First-principles data

Formula; Symmetry; Case; Functional; Result; experimental value
PbYIO₆; P3̄1c, No. 163; -; r2SCAN meta-GGA; volume 15.4 Å³/atom; -
Cd₅CuO₆; P31m, No. 157; -; TASK; "electronic DOS in a window of about ±0.4 eV centered on the Fermi energy 0.225 states/eV per atom; degree of spin polarisation around E_F -92.51 %; maximum spin magnetic moment on a single atom 0.690 μ_B"; -
Cr₃Mo₃Si₂; R3̄, No. 148; at 2.5 GPa; BLYP; computed band gap 0.00 eV; -
TbCo2Si2; I4/mmm; -; r2SCAN meta-GGA; "average Bader charge of Tb 1.60 e; average Bader charge of Co -0.63 e; average Bader charge of Si -0.17 e"; -
Y₀.₇₅₄Ho₀.₂₄₆N; Fm3̄m, No. 225; random mixed crystal; r2SCAN meta-GGA; formation energy per atom -1.98 eV atom⁻¹; -
Fe3Ir; Pmmn; (100) surface, 6.0 Å film; HISS; computed band gap 0.00 eV; -
HfTi₄W; Cmmm, No. 65; -; r2SCAN+SOC; volume 17.9 Å³/atom; -
KCdGeAs₂; P1̄, No. 2; (100) surface, K termination above K and 2 As; r2SCAN+rVV10; mean in-plane tensile surface stress -0.1 N/m; -
CrCo₄Ga₃; P4/mmm, No. 123; -; r2SCAN meta-GGA; net spin moment 0.00 μ_B/atom; CoCr0.25Ga0.75 (alloy): saturation moment per atom = 0.35 μB (0 K, quenched, bulk magnetic measurements)
Sc₄SbTe₃; I4/mmm, No. 139; -; r2SCAN+rVV10; "Sc 3d orbital occupancy per atom 2.0; centre of gravity of the occupied Sc 3d states with respect to the Fermi energy -2.84 eV; Sb 5s orbital occupancy per atom 1.6; centre of gravity of the occupied Sb 5s states with respect to the Fermi energy -10.24 eV; Sb 5p orbital occupancy per atom 4.1; centre of gravity of the occupied Sb 5p states with respect to the Fermi energy -3.24 eV"; -
K₂[B(OH)₃](C₂O₄); Pnma, No. 62; -; r2SCAN+rVV10 shifted to the HSE06 gap; "direct absorption onset at α = 1 μm⁻¹ 6.48 eV; computed E_onset − E_g 1.17 eV; direct absorption onset at α = 10 μm⁻¹ 6.59 eV; α_dir(589 nm) 0.00 per μm; ideal solar conversion efficiency of a 0.5 micron thick PV cell without phonon-assisted absorption 0.0 %"; -
BaCuSb₃; Cmcm, No. 63; -; r2SCAN+rVV10; "real part ε_1 of the complex permittivity for 633 nm light -2.5; dielectric loss factor ε″ at 633 nm wavelength 16"; -
Th₂Ge; I4/mcm, No. 140; (111) surface; r2SCAN meta-GGA; surface energy γ 1.37 J/m²; -
LaAg₂; I4/mmm, No. 139; -; DFT (PBEsol); lowest optical phonon frequency at Γ (imaginary shown as negative) 101.6 1/cm; -
Zr₂MoIn; P4/mmm, No. 123; -; r2SCAN meta-GGA; "volume-specific absorption cross-section σ_abs/V of a small sphere in H₂O (400–700 nm) 8.4 μm²/μm³; volume-specific absorption cross-section σ_abs/V of a small sphere in H₂O (700–1350 nm) 4.6 μm²/μm³"; -
VSbO₅; C2/c, No. 15; electron transport; r2SCAN with spin–orbit coupling; "S (600 K, doping 1e+18 cm⁻³) -623 μV K⁻¹; S (600 K, doping 1e+19 cm⁻³) -425 μV K⁻¹; S (600 K, doping 1e+20 cm⁻³) -232 μV K⁻¹; S (600 K, doping 1e+21 cm⁻³) -78 μV K⁻¹"; -
cubic antiperovskite Sr₃AsN; -; -; r2SCAN+rVV10; "principal EFG component V_zz at the Sr site -23.1 ×10²¹ V/m²; strontium electric field gradient (EFG) asymmetry parameter 0.00; Sr quadrupolar coupling magnitude 171 MHz; highest NQR transition frequency for Sr 28.4 MHz; principal EFG component V_zz at the As site 0.00 ×10²¹ V/m²; principal EFG component V_zz at the N site 0.00 ×10²¹ V/m²"; -
Ba2CaSnS4; P2/m; (10-1) surface, ending in S over BaSn, from the bulk band edges; HSE06 hybrid DFT; surface ionisation energy 4.27 eV; -
RhSi₃P₃; P2₁, No. 4; -; r2SCAN meta-GGA; "shortest Si–P distance 2.24 Å; shortest Rh–Si distance 2.29 Å"; -
W₂InGaO₈; Imm2, No. 44; -; r2SCAN meta-GGA; computed band gap 0.00 eV; -
cerium tetraboride; P4/mbm, No. 127; -; HSE06 hybrid DFT; net spin moment 0.19 μ_B/atom; -
CdSiPBi; I2₁2₁2₁, No. 24; +2.4% uniaxial strain along [010]; AM05; computed band gap 0.00 eV; -
TaFeRuPt; Pmmm, No. 47; -; r2SCAN meta-GGA; "principal EFG component V_zz at the Fe site 6.91 ×10²¹ V/m²; iron electric field gradient (EFG) asymmetry parameter 0.46"; -
VSnSe3Te; Pm; -; r2SCAN+D3(BJ); formation energy per atom -0.49 eV atom⁻¹; -